Simulation summary

Compound; Symmetry; Case; Method; Remark; Result
B₅PAs₃Sb; R3m, no. 160; ε_biax = +3% in the (10-10) plane; MACE-MPA-0 (machine-learned potential); -; "E_strained − E_unstrained 21.59 meV per atom; average in-plane stress (tensile positive) 7.625 GPa"
TiCl₃; -; sheet, +4% uniaxial strain along the shortest lattice vector; PET-OMat-S (machine-learned potential); -; "E_strained − E_unstrained 3.326 meV per atom; uniaxial stress (tension positive) 0.758 N/m"
InGa₂N₃; Imm2, no. 44; ε_biax = +1% in the (100) plane; GAM; -; "E_strained − E_unstrained 2.373 meV per atom; average in-plane stress (tensile positive) 3.004 GPa"
Sn₇Se₅Te₂; R-3m, no. 166; +2.25% shear, axes [0001] and [1-100]; MACE-MPA-0 (machine-learned potential); -; "E_strained − E_unstrained 1.526 meV per atom; shearing stress 0.746 GPa"
GeSc₂Te₄; R-3m, no. 166; ε_biax = +0.5% in the (0001) plane; LDA; -; "E_strained − E_unstrained 0.409 meV per atom; average in-plane stress (tensile positive) 0.466 GPa"
TaNbCo₆Al₄; I4/mmm, no. 139; -2.25% (001) biaxial strain, out-of-plane dimension fixed; MACE-MPA-0 (machine-learned potential); -; "E_strained − E_unstrained 17.54 meV per atom; average in-plane stress (tensile positive) -10.53 GPa"
Ta3NbO10; P1; -1.5% uniaxial strain along [100]; PET-OMat-S+D3(BJ) (machine-learned potential); -; "E_strained − E_unstrained 1.292 meV per atom; stress along the uniaxial loading direction (positive for tension) -2.315 GPa"
CrB-type NbB; -; under uniaxial strain of +2% in the [100] direction, other dimensions fixed; PET-OMAD-S (machine-learned potential); -; "E_strained − E_unstrained 5.582 meV per atom; stress along the uniaxial loading direction (positive for tension) 7.992 GPa"
InAlB₂N₄; Pm, no. 6; under uniaxial strain of -2.25% in the [001] direction, other dimensions fixed; GGA-PBEsol; -; "E_strained − E_unstrained 7.149 meV per atom; stress along the uniaxial loading direction (positive for tension) -11.07 GPa"
CaIr₂In₂; I4/mmm, no. 139; under uniaxial strain of +3% in the [001] direction, other dimensions fixed; r²SCAN; doubtful; E_strained − E_unstrained 10.58 meV per atom
ZnSnP₁₄; Pnma, no. 62; +3% [010] uniaxial strain; WC; -; "E_strained − E_unstrained 7.892 meV per atom; stress along the uniaxial loading direction (positive for tension) 4.308 GPa"
CsKAgSb; P2₁/m, no. 11; ε_biax = -1.2% in the (001) plane; vdW-DF-cx; -; "E_strained − E_unstrained 0.703 meV per atom; average in-plane stress (tensile positive) -0.262 GPa"
Cr₃Al₄; I4/mmm, no. 139; ε_biax = -0.8% in the (001) plane; GGA-PBEsol; -; "E_strained − E_unstrained 1.314 meV per atom; average in-plane stress (tensile positive) -1.926 GPa"
zinc-blende ZnS; F-43m; +1.6% biaxial strain in the (110) plane, other dimensions held; r²SCAN; -; "E_strained − E_unstrained 5.630 meV per atom; average in-plane stress (tensile positive) 2.784 GPa"
GaB₂N₂P; I-4m2, no. 119; ε_biax = +1.2% in the (001) plane; PBEsol+D3; -; "E_strained − E_unstrained 3.067 meV per atom; average in-plane stress (tensile positive) 4.617 GPa"
B₂PAs; P3m1, no. 156; +2.4% (0001) biaxial strain, out-of-plane dimension fixed; GFN1-xTB (tight binding); -; "E_strained − E_unstrained 18.02 meV per atom; average in-plane stress (tensile positive) 9.087 GPa"